compound  symmetry  system  theory  remark  result
ScZrPd2Zn2  P-3m1, no. 164  -  r2SCAN meta-GGA  -  reflectivity (450 nm) 48 %; reflectivity (550 nm) 54 %; reflectivity (633 nm) 53 %; reflectivity (650 nm) 55 %
TlCd(NO2)3  R3, no. 146  Cd vacancy, atomic chemical potentials pinned by the products of host decomposition  r2SCAN with HSE06 band edges  further charges may be stable  charge-state -1 formation energy (EF at the VB maximum) 3.48 eV; charge-state -2 formation energy (EF at the VB maximum) 5.50 eV
La2Mo2Ge2C  C2/m, no. 12  -  r2SCAN meta-GGA  -  electron occupation of the 5d subshell per lanthanum atom 2.1; electron occupation of the 4f subshell per lanthanum atom 0.2; occupied La 4f band center relative to the Fermi level -1.85 eV; electron occupation of the 4d subshell per molybdenum atom 5.2; occupied Mo 4d band center relative to the Fermi level -2.35 eV; electron occupation of the 4s subshell per germanium atom 1.3
tetragonal Ba2HfS4(001) grown on orthorhombic RbO(001)  -  -  r2SCAN+rVV10  -  ideal work of separation 0.25 J/m^2; shortest interatomic distance across the interface 3.33 Å; dipole potential step across the interface 1.64 eV
SrZnIO6  P312  -  r2SCAN meta-GGA  -  magnetic moment 0.11 μ_B/atom
Mg2HfTiO6  R3  -  DFT (PBEsol)  -  average ε∞ 4.406; mean long-wavelength refractive index 2.099; optical birefringence (extraordinary minus ordinary) -0.210
Y2CuAg  Amm2, no. 38  -  r2SCAN meta-GGA  -  reflectance dip wavelength 400 nm; reflectance at the local minimum of the reflection spectrum 35 %
Pb4Zr3TiO12  Cm  O vacancy, site 2a at 0.2 0 0.1, in the growth that favours it most  r2SCAN with HSE06 band edges  further charges may be stable; The perfect crystal gains by a distortion that a defect or a carrier set off in another calculation, so it is probably unstable at 0 K, and these numbers are for the undistorted form  formation energy (EF = Eg/2) 0.68 eV
ordered Ba0.5Sr0.5S  P4/nmm, no. 129  -  r2SCAN+rVV10  -  electron occupation of the 5p subshell per barium atom 6.0; centroid of the occupied Ba 5p PDOS (E_VBM = 0) -11.39 eV; electron occupation of the 3p subshell per sulfur atom 5.5; centroid of the occupied S 3p PDOS (E_VBM = 0) -0.90 eV
CoGa3/CdS(0001) metal-semiconductor junction  -  -  r2SCAN with HSE06 band edges  this method failed its lab check  electron barrier height 0.11 eV; hole barrier height 2.05 eV
RbMoH2Cl8  P-1  -  r2SCAN+U+rVV10  -  cell volume per atom 25.6 Å^3/atom
Sr2CoSbN  P4/mmm, no. 123  -  r2SCAN + spin-orbit coupling  -  anisotropy constant K -0.52 MJ/m³; magnetocrystalline anisotropy (MCA) -0.37 meV per magnetic atom
Cu2TiS3  C2/m, no. 12  valence-band holes  r2SCAN + spin-orbit coupling  The undoped crystal's own electrons and holes change the coefficient by 10 μV/K or more up to 10¹⁹ per cm³ at 600 K and up to 10²⁰ at 900 K, and the second set's often at heavier doping and lower temperature too. Those values hang on the gap, and on giving electrons and holes the same relaxation time. r2SCAN usually makes a gap too narrow  thermopower at 900 K for a doping level of 1e+19 cm⁻³ 58 μV K⁻¹; thermopower at 900 K for a doping level of 1e+20 cm⁻³ 264 μV K⁻¹; thermopower at 900 K for a doping level of 1e+21 cm⁻³ 185 μV K⁻¹
La2NpN4  Pbam, no. 55  -  r2SCAN meta-GGA  -  formation energy relative to the convex hull 0.0 meV/atom; cohesive energy per atom 6.07 eV per atom; density 8.45 g cm⁻³; spin-orbit-corrected formation energy per atom -1.623 eV per atom
BaIrH5  Pna21  -  r2SCAN shifted to the HSE06 gap  -  long-wavelength refractive index 2.22; high-frequency dielectric constant ε∞ 4.91; refractive index n (λ = 589 nm) 2.31; Δn (long-wavelength limit) 0.069; birefringence Δn at 589 nm 0.086; Abbe number (νd) 18
ZrWS2Te2  P3m1  at 6 GPa  rev-vdW-DF2  without LO-TO splitting  top zone-centre optical mode 396 cm⁻¹